Simulation summary

## HfRbS2 (space group P63/mmc)
r2SCAN+rVV10 results
net magnetic moment μ: 0.00 μB per atom

## LaCdS2I (space group R-3m)
r2SCAN+rVV10 results
formation energy: -1.48 eV per atom